Simulation summary

delafossite AgInO2 in R-3m
functional: LAK
volume of the unit cell (hexagonal axes, 12 atoms): 185.2 Å³

Nb4TaVC2N4 in Cm, no. 8
functional: PET-OMat-S (machine-learned potential)
volume of the unit cell: 261.3 Å³
number of atoms in the cell: 24